{"formula": "epsilon-molybdic anhydride", "case": "under +4.5% shear between [100] and [010]", "xc": "r2SCAN+rVV10", "remark": "doubtful: two programs disagree under rev-vdW-DF2", "electron effective mass [m₀]": 1.08}
{"formula": "Sc₂NpPuO₈ (scandium neptunium plutonium oxide)", "sg": "Cmmm, No. 65", "xc": "r2SCAN", "electron effective mass [m₀]": 9.80}
{"formula": "Rb₂PbU₃S₈ (rubidium lead uranium sulfide)", "sg": "R3m, No. 160", "xc": "r2SCAN+rVV10", "electron effective mass [m₀]": 3.30}
{"formula": "ordered Si₀.₂₅Ge₀.₇₅Cl₂", "sg": "Pm, No. 6", "xc": "rVV10", "remark": "doubtful", "electron effective mass [m₀]": 0.29}